Simulation summary

[diffusion Monte Carlo on cohesion (with LDA's fixed nodes)] Ba3Si6O9N4 in P3: DMC atomization energy per atom = 6.24 eV/atom